First-principles data

We ran PET-OMat-S (machine-learned potential) on Cu2O in Pn-3m (+0.5% uniaxial strain along [001]) and found that its energy relative to the unstrained cell is -0.030 meV/atom and its uniaxial stress, positive in tension is -0.127 GPa.

When CsCl-type AlRu ((001) biaxial strain, ε = -2%) is calculated with PET-OMAD-S (machine-learned potential), the energy relative to the unstrained cell is 9.602 meV/atom and the mean in-plane stress, positive in tension is -6.017 GPa.

When zinc-blende GaSb in F-43m (uniaxial ε_[001] = +3%, ε_⊥ = 0) is calculated with r2SCAN+rVV10, the energy relative to the unstrained cell is 6.552 meV/atom and the uniaxial stress, positive in tension is 2.536 GPa.

We ran GFN1-xTB (tight binding) on ordered Ge0.9Si0.1 in I-4m2 (applied [100]–[001] shear of +0.75%) and found that its energy relative to the unstrained cell is 0.172 meV/atom and its shear stress is 0.303 GPa.

When CoNi4Si10 in Immm ((100) biaxial strain, ε = -3%) is calculated with PET-OMat-S (machine-learned potential), the energy relative to the unstrained cell is 17.68 meV/atom and the mean in-plane stress, positive in tension is -7.632 GPa.

We ran PBE+D3(BJ) on ordered ZnS0.5Se0.5 in P3m1 ((0001) biaxial strain, ε = -1%) and found that its energy relative to the unstrained cell is 2.183 meV/atom and its mean in-plane stress, positive in tension is -1.439 GPa.

When ZB InP (uniaxially strained by -1% along [111]) is calculated with Vashishta (force field), the energy relative to the unstrained cell is 0.745 meV/atom and the uniaxial stress, positive in tension is -0.937 GPa.

We ran PET-OMat-S (machine-learned potential) on zinc-blende AsGa in F-43m (uniaxially strained by -2.4% along [110]) and found that its energy relative to the unstrained cell is 4.550 meV/atom and its uniaxial stress, positive in tension is -2.565 GPa.

When ordered AlP0.5As0.5 in P3m1 ((0001) biaxial strain, ε = +2.4%) is calculated with PBEsol+D3(BJ), the energy relative to the unstrained cell is 13.23 meV/atom and the mean in-plane stress, positive in tension is 4.059 GPa.

When As2Cd2Sr in P-3m1 ((0001) biaxial strain, ε = -1.2%) is calculated with PBEsol, the energy relative to the unstrained cell is 3.066 meV/atom and the mean in-plane stress, positive in tension is -1.525 GPa.

We ran GFN1-xTB (tight binding) on alpha-Ti in P6_3/mmc ((0001) biaxial strain, ε = +0.8%) and found that its energy relative to the unstrained cell is 2.069 meV/atom and its mean in-plane stress, positive in tension is 2.077 GPa.

We ran LDA on zinc-blende CdS (+2.25% equibiaxial strain in (110), other strain components zero) and found that its energy relative to the unstrained cell is 10.17 meV/atom and its mean in-plane stress, positive in tension is 3.131 GPa.

When zinc-blende AlAs in F-43m (+3% uniaxial strain along [110], other dimensions held) is calculated with SevenNet-l3i5 (machine-learned potential), the energy relative to the unstrained cell is 7.179 meV/atom and the uniaxial stress, positive in tension is 3.202 GPa.

We ran PET-OMat-S+D3(BJ) (machine-learned potential) on ceria (CeO2) in Fm-3m (+1.5% biaxial strain in the (001) plane) and found that its energy relative to the unstrained cell is 6.988 meV/atom and its mean in-plane stress, positive in tension is 5.515 GPa.

When purple plague (Al2Au) in Fm-3m (+2% equibiaxial strain in (001), other strain components zero) is calculated with SevenNet-l3i5 (machine-learned potential), the energy relative to the unstrained cell is 9.455 meV/atom and the mean in-plane stress, positive in tension is 3.884 GPa.

When zinc-blende AlP ((110) biaxial strain, ε = +0.8%) is calculated with r2SCAN+D3(BJ), the energy relative to the unstrained cell is 1.507 meV/atom and the mean in-plane stress, positive in tension is 1.525 GPa.

We ran PBE on ordered Ga0.5Al0.5P in P3m1 (uniaxially strained by -1% along [0001]) and found that its energy relative to the unstrained cell is 1.051 meV/atom and its uniaxial stress, positive in tension is -1.617 GPa.

When Ge3Si in P3m1 (-4.5% biaxial strain in the (0001) plane, other dimensions held) is calculated with GFN1-xTB (tight binding), the energy relative to the unstrained cell is 61.45 meV/atom and the mean in-plane stress, positive in tension is -10.22 GPa.

We ran PBE on ordered In0.5Ga0.5N in P3m1 (-3% equibiaxial strain in (0001), other strain components zero) and found that its energy relative to the unstrained cell is 27.46 meV/atom and its mean in-plane stress, positive in tension is -11.13 GPa.

When α-Ca (-4.5% equibiaxial strain in (001), other strain components zero) is calculated with PET-OMAD-S (machine-learned potential), the energy relative to the unstrained cell is 20.95 meV/atom and the mean in-plane stress, positive in tension is -2.004 GPa.

We ran PBEsol on MgO3Sn in R32 (uniaxial ε_[11-20] = +2.4%, ε_⊥ = 0) and found that its energy relative to the unstrained cell is 5.053 meV/atom and its uniaxial stress, positive in tension is 6.291 GPa.

We ran PET-MAD-S 1.6 (machine-learned potential) on wurtzite GaN in P6_3mc ((0001) biaxial strain, ε = -2.25%) and found that its energy relative to the unstrained cell is 16.07 meV/atom and its mean in-plane stress, positive in tension is -10.43 GPa.

When AlBP2 in P-4m2 (-2.25% equibiaxial strain in (110), other strain components zero) is calculated with LDA, the energy relative to the unstrained cell is 14.61 meV/atom and the mean in-plane stress, positive in tension is -7.087 GPa.

When LaAuGe in P63mc (+1.6% uniaxial strain along [0001]) is calculated with r2SCAN, the energy relative to the unstrained cell is 1.187 meV/atom and the uniaxial stress, positive in tension is 0.836 GPa.